Calculated properties

* manganese iron nickel boride MnFeNi2B3 (Pnma, #62), (3 0 1) facet: DFT-r2SCAN surface energy 2.6 J/m²